DFT results

compound & symmetry & theory & calculated band gap in one spin channel [eV] \\
\hline
Al$_5$S$_8$ & F$\bar{4}$3m, #216 & HSE06 hybrid DFT & 3.17 \\
MnAmSe$_3$ & Cmcm, #63 & HSE06 hybrid DFT & 1.45 \\